r2SCAN+rVV10, harmonic run on monoclinic TaPaO5 in C2/c finished: ω_upper/ω_lower of the lowest phonon gap (r2SCAN, 1 if none) = 1, zero-point energy (r2SCAN) = 61.1 meV atom⁻¹, entropy of lattice vibrations at 298 K at the r2SCAN level = 156.1 J/(mol K), isochoric heat capacity at 298 K from r2SCAN harmonic lattice dynamics = 138.6 J/(mol K)
r2SCAN+rVV10, harmonic run on tetragonal CsICl in I4/mmm, element: Cs finished: ω_upper/ω_lower of the lowest phonon gap (r2SCAN, 1 if none) = 1.34, zero-point energy (r2SCAN) = 15.3 meV atom⁻¹, entropy of lattice vibrations at 298 K at the r2SCAN level = 158.4 J/(mol K), isochoric heat capacity at 298 K from r2SCAN harmonic lattice dynamics = 73.5 J/(mol K), cesium phonon band centre ω_av (r2SCAN) = 56 1/cm
r2SCAN+rVV10, harmonic run on LiHoF4 in P4/nbm finished: ω_upper/ω_lower of the lowest phonon gap (r2SCAN, 1 if none) = 1, zero-point energy (r2SCAN) = 54.6 meV atom⁻¹, entropy of lattice vibrations at 298 K at the r2SCAN level = 130.8 J/(mol K)
r2SCAN+rVV10, harmonic run on Bi2AcO4Cl in P4/mmm finished: ω_upper/ω_lower of the lowest phonon gap (r2SCAN, 1 if none) = 1, zero-point energy (r2SCAN) = 43.9 meV atom⁻¹, entropy of lattice vibrations at 298 K at the r2SCAN level = 236.0 J/(mol K), isochoric heat capacity at 298 K from r2SCAN harmonic lattice dynamics = 174.4 J/(mol K)
harmonic phonons (r2SCAN, with PBEsol's Born charges) run on Gd(CN2)F in Cmcm finished: ω_upper/ω_lower of the lowest phonon gap (r2SCAN, 1 if none) = 1.56, max. phonon freq. (r2SCAN) = 2235 1/cm, minimum optical phonon frequency at q = 0 (r2SCAN, imaginary given as negative) = 99 1/cm, isochoric heat capacity at 298 K from r2SCAN harmonic lattice dynamics = 89.0 J/(mol K)
r2SCAN+rVV10, harmonic run on tetragonal ThOF2 (thorium oxydifluoride) in I4_1/amd finished: ω_upper/ω_lower of the lowest phonon gap (r2SCAN, 1 if none) = 1, zero-point energy (r2SCAN) = 50.7 meV atom⁻¹, entropy of lattice vibrations at 298 K at the r2SCAN level = 98.8 J/(mol K)
r2SCAN, harmonic run on tetragonal LuLiO2 in I4_1/amd, element: Li finished: ω_upper/ω_lower of the lowest phonon gap (r2SCAN, 1 if none) = 1, zero-point energy (r2SCAN) = 55.6 meV atom⁻¹, entropy of lattice vibrations at 298 K at the r2SCAN level = 91.6 J/(mol K), lithium phonon band centre ω_av (r2SCAN) = 279 1/cm, lithium mean force constant ⟨F⟩ calculated with r2SCAN = 37 N/m, 1D u_rms(Li) at 0 K (r2SCAN) = 0.1034 Å